First-principles data

[r2SCAN+U] KV4O8 [C2/m]: Bader partial charge averaged over K sites = 0.88 e, Bader partial charge averaged over V sites = 2.16 e, Bader partial charge averaged over O sites = -1.19 e